Computed values

[r2SCAN meta-GGA] rhombohedral KErO2 [No. 166]: hole effective mass in the ab plane = 1.4 mₑ, hole effective mass along the c axis = 7.3 mₑ
[r2SCAN meta-GGA] monoclinic LaAsS3 [No. 11]: b-axis hole effective mass = 0.37 mₑ, hole effective mass at 10° from the normal to the bc plane = 1.0 mₑ, m* of holes at 10° from the c-axis = 4.1 mₑ
[r2SCAN+U] Bi2ZnCoO6 [R3]: hole effective mass in the ab plane = 8.1 mₑ, hole effective mass along the c axis = 6.6 mₑ
[r2SCAN+rVV10] Cs2EuBr4 [I4/mmm]: hole effective mass in the ab plane = 16 mₑ
[r2SCAN meta-GGA] orthorhombic Na3VO2S2 [No. 61]: hole effective mass along the c axis = 12 mₑ, b-axis hole effective mass = 13 mₑ, hole effective mass along the a axis = 15 mₑ
[r2SCAN meta-GGA] trigonal LuAgSe2 [No. 164]: hole effective mass in the ab plane = 0.35 mₑ, hole effective mass along the c axis = 0.67 mₑ
[r2SCAN+U] triclinic MnSc2VO6 [No. 1]: hole eff. mass (2° from [1−1−1]) = 2.3 mₑ, hole eff. mass (14° from [11−1]) = 25 mₑ, hole eff. mass (18° from [1−11]) = 47 mₑ
[r2SCAN meta-GGA] orthorhombic BaSO4 [No. 62]: b-axis hole effective mass = 6.4 mₑ, hole effective mass along the c axis = 8.4 mₑ, hole effective mass along the a axis = 21 mₑ
[r2SCAN+rVV10] monoclinic Ba3Ge2P4 [No. 15]: hole effective mass along the a axis = 1.0 mₑ, mh* (⊥ ab plane) = 1.5 mₑ, b-axis hole effective mass = 2.2 mₑ
[r2SCAN+rVV10] monoclinic C6H9N3O5S [No. 9]: m* of holes at 6° from the c-axis = 23 mₑ
[r2SCAN+U+rVV10] rhombohedral CsCo2PdCl8 [No. 148]: hole effective mass in the ab plane = 2.9 mₑ, hole effective mass along the c axis = 3.0 mₑ
[r2SCAN+U] orthorhombic Sr2MoO4 [No. 61]: hole effective mass along the a axis = 1.1 mₑ, hole effective mass along the c axis = 1.2 mₑ
[r2SCAN+U] Fe3TeO8 [P2]: b-axis hole effective mass = 0.82 mₑ, hole eff. mass (3° from [10−1]) = 1.3 mₑ, hole eff. mass (2° from [101]) = 9.6 mₑ
[r2SCAN+rVV10] monoclinic Na3Ca2PaTe6 [No. 12]: effective mass of holes at 8° to the ab-plane normal = 1.1 mₑ, effective hole mass along a direction 8° from the a axis = 1.8 mₑ, b-axis hole effective mass = 2.2 mₑ
[r2SCAN meta-GGA] NaCr2AmO8 [I-4m2]: hole effective mass in the ab plane = 19 mₑ, hole effective mass along the c axis = 7.7 mₑ
[r2SCAN meta-GGA] Ag2Mo3Te3O16 [C2]: effective hole mass along a direction 12° from the a axis = 7.0 mₑ, b-axis hole effective mass = 8.6 mₑ, effective mass of holes at 12° to the ab-plane normal = 22 mₑ
[r2SCAN meta-GGA] monoclinic SrTaON2 [No. 12]: effective hole mass along a direction 2° from the a axis = 1.3 mₑ, b-axis hole effective mass = 3.5 mₑ, effective mass of holes at 2° to the ab-plane normal = 16 mₑ
[r2SCAN meta-GGA] RbSr2NpO6 [P21/c]: b-axis hole effective mass = 3.5 mₑ, effective mass of holes at 5° to the ab-plane normal = 4.9 mₑ, effective hole mass along a direction 5° from the a axis = 9.9 mₑ
[r2SCAN+rVV10] MgHgSe2 [P3m1]: hole effective mass in the ab plane = 0.65 mₑ, hole effective mass along the c axis = 3.5 mₑ
[r2SCAN+U+rVV10] Pb3MnCl8 [C222]: hole effective mass along the c axis = 0.32 mₑ, hole effective mass along the a axis = 0.33 mₑ, b-axis hole effective mass = 25 mₑ
[r2SCAN meta-GGA] Dy3WO6(BO3) [P63]: hole effective mass in the ab plane = 7.2 mₑ, hole effective mass along the c axis = 1.6 mₑ
[r2SCAN meta-GGA] orthorhombic Ho2SiO4S [No. 57]: b-axis hole effective mass = 0.30 mₑ, hole effective mass along the c axis = 7.0 mₑ
[r2SCAN meta-GGA] triclinic Y3NbO7 [No. 2]: hole effective mass at 17° from the b axis = 1.9 mₑ, m* of holes at 12° from the c-axis = 5.9 mₑ, hole effective mass at 18° from the normal to the bc plane = 12 mₑ
[r2SCAN meta-GGA] trigonal Na2PbF6 [No. 162]: hole effective mass in the ab plane = 25 mₑ, hole effective mass along the c axis = 10 mₑ
[r2SCAN meta-GGA] monoclinic Cu11Mg4O15 [No. 6]: b-axis hole effective mass = 1.1 mₑ
[r2SCAN+U] triclinic Li3WO4 [No. 2]: hole eff. mass (26° from [1−1−1]) = 1.8 mₑ, hole eff. mass (4° from [111]) = 4.1 mₑ
[r2SCAN meta-GGA] orthorhombic Sr5Al2Si2N8 [No. 60]: hole effective mass along the c axis = 1.1 mₑ, b-axis hole effective mass = 2.1 mₑ, hole effective mass along the a axis = 10 mₑ
[r2SCAN meta-GGA] NaCa2NpO6 [R3]: hole effective mass in the ab plane = 9.1 mₑ, hole effective mass along the c axis = 7.7 mₑ
[r2SCAN meta-GGA] TlNi2S3 [P-3m1]: hole effective mass in the ab plane = 0.54 mₑ, hole effective mass along the c axis = 0.40 mₑ
[r2SCAN+rVV10] rhombohedral Ag2CdSnBr6 [No. 146]: hole effective mass in the ab plane = 1.2 mₑ, hole effective mass along the c axis = 0.95 mₑ
[r2SCAN meta-GGA] hexagonal In2BP3O12 [No. 176]: hole effective mass in the ab plane = 16 mₑ, hole effective mass along the c axis = 7.3 mₑ
[r2SCAN meta-GGA] monoclinic Ba4ErRu3O12 [No. 8]: b-axis hole effective mass = 9.4 mₑ, hole eff. mass (7° from [101]) = 32 mₑ